We ran r²SCAN+U+rVV10 on Ni2SiO4 [Pnma] and found that its net magnetic moment per f.u. is 0.00 Bohr magnetons.